Computed values

r²SCAN+SOC run on ThOSe (P4/nmm, no. 129), n-type conduction finished: max. power factor/τ (T = 300 K) = 3.4 ×10¹⁰ W/(m K² s), max. power factor/τ (T = 600 K) = 9.1 ×10¹⁰ W/(m K² s), max. power factor/τ (T = 900 K) = 16 ×10¹⁰ W/(m K² s)
HSE06+SOC run on GaSi3C3N (Pm, no. 6), p-type conduction finished: max. power factor/τ (T = 300 K) = 6.9 ×10¹⁰ W/(m K² s), max. power factor/τ (T = 600 K) = 27 ×10¹⁰ W/(m K² s), max. power factor/τ (T = 900 K) = 53 ×10¹⁰ W/(m K² s)
HSE06+SOC run on LaY3O6 (C2, no. 5), p-type conduction (remark: The holes are so heavy that they may hop rather than move in bands, which the calculation assumes) finished: max. power factor/τ (T = 300 K) = 6.2 ×10¹⁰ W/(m K² s), max. power factor/τ (T = 600 K) = 8.4 ×10¹⁰ W/(m K² s), max. power factor/τ (T = 900 K) = 9.4 ×10¹⁰ W/(m K² s)
r²SCAN+SOC run on BaAg2GeS4 (I-42m), electrons finished: peak thermoelectric power factor per relaxation time at 600 K for a thermopower magnitude of 100 μV/K or more = 5.6 ×10¹⁰ W/(m K² s), peak thermoelectric power factor per relaxation time at 900 K for a thermopower magnitude of 100 μV/K or more = 11 ×10¹⁰ W/(m K² s)
HSE06+SOC run on K2NaInAs2 (Ibam, no. 72), p-type conduction finished: max. power factor/τ (T = 300 K) = 6.1 ×10¹⁰ W/(m K² s), max. power factor/τ (T = 600 K) = 12 ×10¹⁰ W/(m K² s), max. power factor/τ (T = 900 K) = 16 ×10¹⁰ W/(m K² s)
HSE06+SOC run on CaAl2As2O7 (R32, no. 155), p-type conduction (remark: The holes are so heavy that they may hop rather than move in bands, which the calculation assumes) finished: max. power factor/τ (T = 300 K) = 14 ×10¹⁰ W/(m K² s), max. power factor/τ (T = 600 K) = 20 ×10¹⁰ W/(m K² s), max. power factor/τ (T = 900 K) = 23 ×10¹⁰ W/(m K² s)
r²SCAN+SOC run on Ge (P43212, no. 96), n-type conduction (remark: The undoped crystal's own electrons and holes change the coefficient by 10 μV/K or more up to 10¹⁸ per cm³ at 900 K, and the second set's often at heavier doping and lower temperature too. Those values hang on the gap, and on giving electrons and holes the same relaxation time. r2SCAN usually makes a gap too narrow. HSE06 gives these bands a gap of 0.93 eV) finished: max. power factor/τ (T = 300 K) = 38 ×10¹⁰ W/(m K² s), max. power factor/τ (T = 600 K) = 95 ×10¹⁰ W/(m K² s), max. power factor/τ (T = 900 K) = 140 ×10¹⁰ W/(m K² s)
r²SCAN+SOC run on CaZn2Sb2 (P-3m1, no. 164), p-type conduction (remark: The undoped crystal's own electrons and holes change the coefficient by 10 μV/K or more up to 10¹⁹ per cm³ at 300 K, up to 10¹⁹ at 600 K and up to 10²⁰ at 900 K, and the second set's often at heavier doping and lower temperature too. Those values, of which some even have their sign reversed, hang on the overlap, and on giving electrons and holes the same relaxation time. r2SCAN can close a real gap. HSE06 gives these bands a gap of 0.27 eV) finished: max. power factor/τ (T = 300 K) = 3.9 ×10¹⁰ W/(m K² s), max. power factor/τ (T = 600 K) = 9.6 ×10¹⁰ W/(m K² s), max. power factor/τ (T = 900 K) = 16 ×10¹⁰ W/(m K² s)
r²SCAN+SOC run on montroydite (HgO) (Pnma), holes finished: max. power factor/τ (T = 300 K) = 25 ×10¹⁰ W/(m K² s), max. power factor/τ (T = 600 K) = 60 ×10¹⁰ W/(m K² s), max. power factor/τ (T = 900 K) = 85 ×10¹⁰ W/(m K² s)
HSE06+SOC run on AuAlTe2 (Ibam, no. 72), p-type conduction finished: peak thermoelectric power factor per relaxation time at 600 K for a thermopower magnitude of 100 μV/K or more = 9.7 ×10¹⁰ W/(m K² s)
r²SCAN+SOC run on γ-TeO2, n-type conduction finished: peak thermoelectric power factor per relaxation time at room temperature for a thermopower magnitude of 100 μV/K or more = 8.2 ×10¹⁰ W/(m K² s)
HSE06+SOC run on tetragonal β-Bi2O3, n-type conduction finished: max. power factor/τ (T = 300 K) = 2.4 ×10¹⁰ W/(m K² s), max. power factor/τ (T = 600 K) = 6.7 ×10¹⁰ W/(m K² s), max. power factor/τ (T = 900 K) = 12 ×10¹⁰ W/(m K² s)
HSE06+SOC run on Ca5Al6O14 (Cmc21), electrons finished: max. power factor/τ (T = 300 K) = 2.7 ×10¹⁰ W/(m K² s), max. power factor/τ (T = 600 K) = 7.6 ×10¹⁰ W/(m K² s), max. power factor/τ (T = 900 K) = 14 ×10¹⁰ W/(m K² s)
HSE06+SOC run on K2PtBr4 (P4/mmm), holes finished: max. power factor/τ (T = 300 K) = 5.8 ×10¹⁰ W/(m K² s), max. power factor/τ (T = 600 K) = 11 ×10¹⁰ W/(m K² s), max. power factor/τ (T = 900 K) = 12 ×10¹⁰ W/(m K² s)
r²SCAN+SOC run on Mg14CdZnO16 (Pmmm, no. 47), n-type conduction finished: max. power factor/τ (T = 300 K) = 2.5 ×10¹⁰ W/(m K² s), max. power factor/τ (T = 600 K) = 6.8 ×10¹⁰ W/(m K² s), max. power factor/τ (T = 900 K) = 12 ×10¹⁰ W/(m K² s)
r²SCAN+SOC run on gamma-Y2Si2O7 (P21/c), holes finished: max. power factor/τ (T = 300 K) = 11 ×10¹⁰ W/(m K² s), max. power factor/τ (T = 600 K) = 18 ×10¹⁰ W/(m K² s), max. power factor/τ (T = 900 K) = 19 ×10¹⁰ W/(m K² s)